| Crystal | Symmetry | Method | Remark | Total magnetic moment per formula unit [μB] |
|---|---|---|---|---|
| Cs1 In4 Na3 Te8 | Pccm | r2SCAN+rVV10 | - | 0.00 |
| Ag1 La1 Sb2 | P4/nmm | r2SCAN | - | 0.00 |
| Ni2 U1 | P6/mmm | r2SCAN | the magnetic order is undecided | 0.00 |
| Co1 Fe1 Mn3 Ni1 Pd2 | C2/m | BEEF-vdW | another spin order may be lower | 17.34 |
| Br4 Cl2 Re1 Tl2 | C2/m | r2SCAN | not the ground state | 3.00 |
| Cd1 Cu1 La1 P2 | P3m1 | BEEF-vdW | - | 0.00 |
| C1 Ti1 V2 | P4/nmm | r2SCAN+rVV10 | - | 0.00 |
| Cs5V2Sb2As2 | C2/m | r2SCAN+rVV10 | the magnetic order is undecided | 3.00 |
| RbAsCl6 | F-43m | r2SCAN+rVV10 | - | 0.00 |
| Al1 Ba2 O5 Y1 | P21/c | r2SCAN | - | 0.00 |
| Ir1 O4 Sr2 | Cmce | SCAN | - | 0.00 |
| Fe2 Ni1 Ru1 | P2/m | PBEsol | another spin order may be lower | 4.56 |
| FeCoNi6 | P4/mmm | PBE | - | 8.38 |
| Ca3 F3 N1 | Pm-3m | r2SCAN+rVV10 | - | 0.00 |
| LaMnNi2 | P4/mmm | r2SCAN | - | 0.22 |
| Ge2 Mg5 Pt11 | P4/mmm | r2SCAN | - | 0.00 |
| Cl6 Ga1 Ru1 | R-3 | PBEsol | another spin order may be lower | 0.97 |
| NiAs-type PtSn | - | PBEsol | - | 0.00 |
| Co1 Fe8 | I4/mmm | r2SCAN | - | 23.03 |
| Cr1 Mn1 Te2 | P4/mmm | r2SCAN | another spin order may be lower | 9.00 |
| Mg2 Na1 Pd2 Rh1 | P4/mmm | PBEsol | - | 0.00 |
| As1 Ge16 Ni47 | I4/mmm | r2SCAN | - | 0.00 |
| Al1 Co2 Ni1 | I4/mmm | PBEsol | another spin order may be lower | 2.74 |
| orthorhombic Ba2SiO4 | - | HSE06 | - | 0.00 |